First-principles data

r²SCAN+rVV10 predicts that a (1 0 0)-oriented surface of ZnMn$_2$Te$_4$ [Fd-3m] (outermost layer Zn, subsurface 2 Te and, on the other side, outermost layer 2 Te, subsurface 2 Mn) has a mean surface energy of 0.49 J/m² and a mean tensile surface stress averaged over directions of 1.1 N/m.
r²SCAN+U predicts that a (11-20)-oriented surface of FeAlF$_6$ [R-3] (outermost layer F, subsurface F, F and FeAl) has an outer atoms move out from slab middle (F) of 0.25 Å.
r2SCAN meta-GGA predicts that Ca$_2$Rh$_3$PtGe$_4$ [P-4m2] has a states at the Fermi level per eV per atom of its element (Ca 3d) of 0.42, a states at the Fermi level per eV per atom of its element (Rh 4d) of 0.64, a states at the Fermi level per eV per atom of its element (Pt 5d) of 0.29, a states at the Fermi level per eV per atom of its element (Ge 4s) of 0.051 and a states at the Fermi level per eV per atom of its element (Ge 4p) of 0.51.
r2SCAN meta-GGA gives Pt$_6$InBi [P4/mmm] a reflectance (450 nm) of 63 %, a reflectance (550 nm) of 59 %, a reflectance (633 nm) of 63 % and a reflectance (650 nm) of 63 %.
r2SCAN meta-GGA gives Cs4GaI5 [I4] a mean electronic relative permittivity of 2.987, a long-wavelength refractive index (mean over directions) of 1.728 and a birefringence (extraordinary less ordinary index) of -0.031.
r2SCAN meta-GGA gives Y6Pt5Cu [Immm] a width of hyperbolic range of 0.00 eV and a mean interband ε2 from 800 to 2500 nm of 16.
r2SCAN meta-GGA gives Ag2HgGeSe3Te [Cm] a volume of 28 Å³/atom.
r²SCAN with spin–orbit coupling predicts that pyrite-type NiAs2 [Pa-3] (remark: The undoped crystal's own electrons and holes change the coefficient by 10 μV/K or more up to 10²¹ per cm³ at 300 K, up to 10²¹ at 600 K and up to 10²¹ at 900 K, and the second set's often at heavier doping and lower temperature too. Those values hang on the overlap, and on giving electrons and holes the same relaxation time. r2SCAN can close a real gap. HSE06 gives these bands no gap) has a undoped Seebeck coefficient with scattering by density of states (300 K) of 11 μV/K, a undoped Seebeck coefficient with scattering by density of states (600 K) of 19 μV/K and a undoped Seebeck coefficient with scattering by density of states (900 K) of 24 μV/K.
r2SCAN meta-GGA gives YAgSe$_2$ [P-42$_1$m] a largest Pockels coefficient of 0.15 pm/V, a largest n3r of 3.21 pm/V and a largest n3r over the permittivity along the field of 0.19 pm/V.
r²SCAN+rVV10 gives La$_3$AlVSe$_7$ [P6$_3$] a mean electron effective mass of 4.20 m_e.
GW (G0W0 from r²SCAN) predicts that Cs2TaCl6 [Fm-3m] has a distance between the two spins' valence tops of 3.78 eV, a distance between the two spins' conduction bottoms of 0.33 eV, a quasiparticle weight at valence top of 0.73 and a quasiparticle weight at conduction bottom of 0.75.
r²SCAN+rVV10 with HSE06 band edges gives the Co$_2$Si(001)/HgCdO$_2$(11-1) interface (remark: this method failed a lab check: a barrier's change between two metals on one substrate) an electron barrier of 0.185 eV and a hole barrier of 1.67 eV.